Formula & Symmetry & Method & Result \\
\hline
tetragonal Ti2SrCaO6 & No. 123 & SevenNet-l3i5 (machine-learned potential) & volume of the conventional unit cell 120.0 Å³; number of formula units Z 1 \\
monoclinic silicon(IV) sulfide & No. 15 & PBEsol & volume of the conventional unit cell (Z = 16) 1024 Å³; volume per atom 21.33 Å³ \\
Li4H(NH2)3 & P1 & HSE06 & volume of the conventional unit cell (Z = 1) 118.6 Å³; volume per atom 8.470 Å³ \\
cubic Zn4TeO7 & No. 216 & HSE06 & volume of the conventional unit cell (Z = 4) 628.8 Å³ \\
RbAcTe2 & Fm-3m & r2SCAN+rVV10 & volume of the conventional unit cell (16 atoms) 562.2 Å³ \\
tetragonal Cu2Ca5O4Cl6 & No. 139 & r2SCAN+rVV10 & volume of the conventional unit cell 636.8 Å³; number of formula units Z 2; volume per atom 18.73 Å³ \\
Sr3In2O4Te2 & R-3m & rVV10 & volume of the conventional unit cell (hexagonal axes) 689.2 Å³; number of formula units Z 3 \\
CoNi3Si8 & I4/mmm & GFN1-xTB (tight binding) & volume of the conventional unit cell 697.3 Å³; number of atoms in the cell 48; volume per atom 14.53 Å³ \\